{"compound": "intermetallic BaCa2Zn2Sn2", "space_group": "R-3m", "method": "r2SCAN", "density of states at the Fermi level [per eV per atom]": 0.10}